Calculated properties

[r2SCAN+rVV10] tetragonal Ga4SnSb2Se (#121), at a temperature of 600 K: phonon thermal conductivity along the a axis = 5.2 W/mK, lattice thermal conductivity κl in the b direction = 5.2 W/mK, lattice thermal conductivity along [001] = 4.3 W/mK
[r2SCAN+rVV10] tetragonal CuZn2AlTe4 (#121), at a temperature of 600 K: phonon thermal conductivity along the a axis = 5.4 W/mK, lattice thermal conductivity κl in the b direction = 5.4 W/mK, lattice thermal conductivity along [001] = 5.4 W/mK
[DFT (r2SCAN)] trigonal AgPd2S3 (#164), at a temperature of 600 K: lattice thermal conductivity κL = 0.90 W/mK, lattice thermal conductivity without isotope scattering = 0.91 W/mK, κ_lat (grain size 100 nm) = 0.82 W/mK, lattice contribution to the thermal diffusivity = 0.41 mm²/s, CV = 2.20 MJ/(m³ K), heat-capacity-weighted anharmonic linewidth (% of frequency) = 5.3
[r2SCAN+U] trigonal CrTiAsO6 (#163), at a temperature of 300 K: lattice thermal conductivity κL = 15 W/mK, lattice thermal conductivity without isotope scattering = 15 W/mK, κ_lat (grain size 100 nm) = 8.3 W/mK, lattice contribution to the thermal diffusivity = 5.0 mm²/s, CV = 2.95 MJ/(m³ K), heat-capacity-weighted anharmonic linewidth (% of frequency) = 1.6
[DFT (r2SCAN)] Mg3IrO6 (R-3), at 600 K: phonon thermal conductivity along the a axis = 3.0 W/mK, lattice thermal conductivity κl in the b direction = 3.0 W/mK, lattice thermal conductivity along [001] = 2.7 W/mK
[r2SCAN+rVV10] tetragonal Mg2Cd3TeS4 (#119), at a temperature of 300 K: phonon thermal conductivity along the a axis = 4.7 W/mK, lattice thermal conductivity κl in the b direction = 4.7 W/mK, lattice thermal conductivity along [001] = 1.7 W/mK
[r2SCAN+U] Zn2Cr3O8 (P63mc), at 300 K: lattice thermal conductivity κL = 7.8 W/mK, lattice thermal conductivity without isotope scattering = 7.9 W/mK, κ_lat (grain size 100 nm) = 5.0 W/mK, lattice contribution to the thermal diffusivity = 2.6 mm²/s, CV = 2.96 MJ/(m³ K), heat-capacity-weighted anharmonic linewidth (% of frequency) = 1.8
[DFT (r2SCAN)] monoclinic YZrO3 (#5), at a temperature of 300 K: lattice thermal conductivity κL = 2.7 W/mK, lattice thermal conductivity without isotope scattering = 2.7 W/mK, κ_lat (grain size 100 nm) = 2.0 W/mK, lattice contribution to the thermal diffusivity = 1.1 mm²/s, CV = 2.41 MJ/(m³ K), heat-capacity-weighted anharmonic linewidth (% of frequency) = 3.8